DFT results

With PET-MAD-S 1.6 (machine-learned potential), we obtain for AuPb$_4$ in Ccce a cell volume of 591.7 Å³ and a number of atoms in the cell of 20.
Calculations on Pb$_2$SnS$_3$ in P2$_1$/m with DFT (PBEsol) yield a cell volume V (Z = 2) of 300.3 Å³.
Calculations on Li$_2$AgSbSe$_4$ in I$\bar{4}$ with r²SCAN+rVV10 yield a cell volume V of 410.6 Å³, a number of formula units Z of 2 and a volume per atom of 25.66 Å³.
With r2SCAN meta-GGA, we obtain for SrMg$_3$ in R$\bar{3}$m a volume of the unit cell (hexagonal axes) of 1067 Å³ and a number of formula units Z of 9.